formula  space group  functional  volume of the conventional unit cell (20 atoms) [Å³]
Sc2CoSi2  #12  MACE-MPA-0 (machine-learned potential)  319.2